## tricalcium tungstate (Ca<sub>3</sub>WO<sub>6</sub>) [R-3], N<sub>O</sub>, 18f lattice site located at 0.03, 0.18, 0.9
r²SCAN with HSE06 band edges results
trap depth E<sub>c</sub> − E<sub>t</sub> (+3/+2): 4.65 eV
trap level E<sub>t</sub> − E<sub>v</sub> (+2/+1): 1.63 eV
trap depth E<sub>c</sub> − E<sub>t</sub> (+2/+1): 3.24 eV
trap level E<sub>t</sub> − E<sub>v</sub> (+1/0): 1.66 eV
trap depth E<sub>c</sub> − E<sub>t</sub> (+1/0): 3.21 eV